Simulation summary

Ta2VO10As (Cm) | r²SCAN | unit cell volume: 450.0 Å³ | number of formula units Z: 2
Mn-Pd-Zn compound MnPd4Zn3 (Pmmm) | HISS | conventional cell volume: 115.7 Å³ | number of atoms in the cell: 8
Ti-In compound TiIn2 (I4/mmm) | WC | unit cell volume (Z = 2): 123.3 Å³ | volume per atom: 20.55 Å³
PtSb2 (platinum diantimonide) (Fm-3m) | r²SCAN | volume of the conventional unit cell (12 atoms): 287.2 Å³ | volume per atom: 23.93 Å³